Simulation summary

PET-OMAD-S (machine-learned potential) gives monoclinic Ti4Mo intermetallic (C2/m) an energy of formation of -0.05 eV per atom.
r2SCAN predicts that trigonal silver zinc iridium fluoride AgZnIrF6 (P-31c) has an electronic permittivity of 2.76, an ionic permittivity of 3.00, a refractive index of 1.66, a birefringence of 0.076, a reflectance below the gap of 0.062 and an electronic polarisability of 11.4 Å³ per formula unit.
r2SCAN gives tetragonal platinum indium antimonide PtInSb (P4/nmm) an interband ε2 (0.5 eV) of 28, an interband ε2 (0.75 eV) of 37, an interband ε2 (1 eV) of 27, an interband ε2 (1.25 eV) of 23, an interband ε2 (1.5 eV) of 17 and an interband ε2 (2 eV) of 15.
r2SCAN predicts that the Ni2Ga3/ZnO(0001) interface has an interface energy of 1.44 J/m².
r2SCAN gives monoclinic AgMg3(CO3)4 (C2) a mean on site force constant (Ag) of 105 N/m, a mean on site force constant (Mg) of 155 N/m, a mean on site force constant (C) of 890 N/m and a mean on site force constant (O) of 407 N/m.
r2SCAN predicts that Na6TeO6 (R-3) has an energy above hull of 0.0 meV/atom, a cohesive energy of 3.63 eV/atom, a density of 3.57 g/cm³ and a formation energy with spin-orbit coupling of -1.645 eV/atom.
r2SCAN+rVV10 predicts that Tl2TeBr6 (P4/mnc) has an energy above hull of 0.0 meV/atom, a cohesive energy of 2.47 eV/atom, a density of 5.79 g/cm³ and a formation energy with spin-orbit coupling of -0.635 eV/atom.
HSE06 gives monoclinic RuP3O9 (C2/c) an electronic permittivity of 2.97, a refractive index of 1.72, a birefringence of 0.018, a reflectance below the gap of 0.070 and an electronic polarisability of 15.3 Å³ per formula unit.
r2SCAN with HSE06 band edges gives an oxygen-on-chlorine antisite defect in tetragonal ErBi2O4Cl (P4/mmm) (growth conditions giving the lowest defect formation energy) a formation energy with Fermi level in mid gap of 1.35 eV.
LDA predicts that tetragonal BaPtPb3 intermetallic (I4mm) (remark: doubtful) has a density of states within about 0.2 eV of the Fermi level of 0.346 states/eV per atom.
r2SCAN+rVV10 gives monoclinic potassium sodium bismuth bromide K2NaBiBr6 (P21/c) a field gradient Vzz (K) of -0.73 ×10²¹ V/m², a field gradient's asymmetry (K) of 0.56, a quadrupole coupling size (K) of 1.06 MHz, a highest NQR line (K) of 0.559 MHz, a field gradient Vzz (Na) of 0.194 ×10²¹ V/m² and a field gradient's asymmetry (Na) of 0.66.
LDA predicts that trigonal NiCu intermetallic (P3m1) (at 2 GPa) has a net moment of 0.17 μB per atom.